DFT results

Formula	Functional	Lowest optical phonon frequency [cm-1]
normal spinel cobalt gallate	r2SCAN+U	134